HSE06 predicts that RbAuThS<sub>3</sub> in Cmcm, #63 has a theoretical energy band gap of 3.15 eV.
r2SCAN+rVV10 shifted to the HSE06 gap gives Ba<sub>4</sub>Ga<sub>4</sub>SnSe<sub>12</sub> in P-42<sub>1</sub>c, #114 a theoretical E<sub>onset</sub> − E<sub>g</sub> of 0.04 eV, a lowest photon energy with direct absorption coefficient α<sub>dir</sub> ≥ 10 μm⁻¹ of 3.04 eV, a direct contribution to the absorption coefficient at 589 nm of 0.00 per μm and a theoretical maximum power conversion efficiency of a 0.5 μm thick solar cell from direct absorption of 12.4 %.
r²SCAN gives Ca<sub>3</sub>Au<sub>4</sub>P<sub>2</sub> in C2/m, #12 an elastic stiffness C46 of -1.5 GPa.
r²SCAN gives Cs3ZnSn4 in Pmmn a ⟨q<sub>Bader</sub>⟩(Cs) of 0.71 e, a ⟨q<sub>Bader</sub>⟩(Zn) of -0.17 e and a ⟨q<sub>Bader</sub>⟩(Sn) of -0.49 e.
r²SCAN predicts that CaIrGaSn in Cmc21 has an elastic stiffness C11 of 168 GPa, an elastic stiffness C12 of 47.5 GPa, an elastic stiffness C13 of 91.1 GPa, an elastic stiffness C22 of 103 GPa, an elastic stiffness C23 of 41.7 GPa and an elastic stiffness C33 of 112 GPa.
r2SCAN+rVV10 predicts that NaSbI4 in C2/m has an area-normalized exfoliation energy of 11.0 meV/Å², an exfoliation energy of 62 meV atom⁻¹ and an exfoliation energy from a more stable stacking of 12.1 meV/Å².
HSE06 gives Ta<sub>5</sub>Mo in C2/m, #12 a density of states within about 0.2 eV of the Fermi energy of 0.795 states/eV per atom, a Voigt–Reuss–Hill shear modulus of 78.91 GPa, an E<sub>Hill</sub> of 210.7 GPa, a Poisson's ratio (Voigt–Reuss–Hill average) of 0.335, a polycrystalline longitudinal elastic wave velocity v<sub>l</sub> of 4.501 km/s and a speed of sound (shear waves, polycrystal) of 2.241 km/s.
Experiment gives CaMgSi2O6 (C2/c) a static permittivity of 10 (diopside). r2SCAN0 gives clinopyroxene calcium magnesium disilicate an ε<sub>s</sub> of 7.7.
r²SCAN gives MoMnGaC in P6<sub>3</sub>mc, #186 a plasma frequency of 2.97 eV, a root mean square (RMS) electron velocity on the Fermi surface of 3.07 ×10⁵ m/s, a product of electrical resistivity ρ and carrier mean free path λ of 19.5 ×10⁻¹⁶ Ω m², a plasma frequency along the direction where it is lowest of 2.27 eV, a maximum plasma energy ħω_p of 3.26 eV and a product of resistivity and electron mean free path along the most favourable axis of 16.8 ×10⁻¹⁶ Ω m².
r2SCAN + spin-orbit coupling gives Sr3Co(CN)3 in P63/m a spin-orbit-induced spin splitting in the valence band of 0.00 meV, a valence-band spin-splitting constant of 0.00 eV Å, a spin-splitting energy ΔE (CB) of 0.00 meV and a SOC-induced spin-splitting parameter α (conduction band) of 0.00 eV Å.
r²SCAN predicts that Y<sub>2</sub>Mn<sub>4</sub>Co<sub>3</sub>C<sub>3</sub> in C2/c, #15 has a density of states at the Fermi level of 0.39 per eV per atom.
HSE06 predicts that the (001) surface plane of Na<sub>2</sub>CaP<sub>2</sub>O<sub>7</sub> (disodium calcium diphosphate) in P-1, #2 (NaO-terminated, with O beneath, from the bulk band edges) has an E<sub>vac</sub> − E<sub>VBM</sub> of 7.70 eV.
r2SCAN+rVV10 with HSE06 band edges gives P42/mnm IrO2(110) on P21/c La2SiO5(010) (remark: this method failed a lab check: a barrier's change between two metals on one substrate) a Φ<sub>Bn</sub> of 3.91 eV and a Φ<sub>Bp</sub> of 2.33 eV.
r2SCAN+rVV10 predicts that TlGaCl<sub>4</sub> (thallium(I) tetrachlorogallate) in P2<sub>1</sub>/m, #11 has an electric field gradient V<sub>zz</sub> at Tl of -3.45 ×10²¹ V/m², a η<sub>Q</sub>(Tl) of 0.56, an electric field gradient V<sub>zz</sub> at Ga of -0.92 ×10²¹ V/m², a η<sub>Q</sub>(Ga) of 0.02, a Ga quadrupolar coupling magnitude of 3.80 MHz and a highest Ga NQR frequency of 1.90 MHz.
r²SCAN predicts that La<sub>2</sub>MnIr<sub>3</sub>Si<sub>4</sub> in P-4m2, #115 has a minimum iridium–silicon bond distance d<sub>min</sub> of 2.43 angstrom, a minimum manganese–silicon bond distance d<sub>min</sub> of 2.50 angstrom and a minimum lanthanum–silicon bond distance d<sub>min</sub> of 3.21 angstrom.
r2SCAN+U gives Tl2UCl6 in C2/m a modulus of the U atomic spin moment with SO coupling of 1.76 μB and a total spin moment M<sub>spin</sub> with spin–orbit coupling (SOC) of 1.90 μB per formula unit.
r²SCAN predicts that CsRbZnSn in P2<sub>1</sub>/m, #11 has a compression modulus of 13 GPa.
r²SCAN gives Cs<sub>2</sub>Li<sub>2</sub>RhO<sub>4</sub> in Immm, #71 a maximum atom-resolved spin moment of 0.583 μB.
r²SCAN predicts that TiNbCo in Cmcm has a volume dependence of the magnetic moment, ∂ln m/∂ln V of 1.65 and a bulk modulus of 164 GPa.
r²SCAN predicts that W5Si6 in I4/mmm has a density of 11.87 g/cm3, an energy above the convex hull of competing phases of 4 meV atom⁻¹, an atomisation energy per atom of 6.42 eV/atom and a N(E<sub>F</sub>) of 0.23 per eV per atom.
r2SCAN+rVV10 with HSE06 band edges predicts that Cd-site Er (Er<sub>Cd</sub>) in CaAl2Si2-type BaCd<sub>2</sub>As<sub>2</sub> (in the growth that favours it most) has a midgap formation energy of 0.65 eV.
PBEsol gives Fe<sub>3</sub>Zn in P-6m2, #187 a density of states within about 0.2 eV of the Fermi energy of 0.789 states/eV per atom, a ⟨v<sub>F</sub>⟩ of 2.796 10⁵ m/s, a Voigt–Reuss–Hill shear modulus of 140.1 GPa, an E<sub>Hill</sub> of 353.2 GPa, a C<sub>11</sub> of 468.3 GPa and a C<sub>12</sub> of 164.4 GPa.
r²SCAN gives Ni<sub>5</sub>CuSbSe<sub>2</sub> in I4mm, #107 a net spin moment of 0.00 μB per atom.
HSE06 gives CsUPuO<sub>6</sub> in Imma, #74 a theoretical energy band gap of 2.53 eV.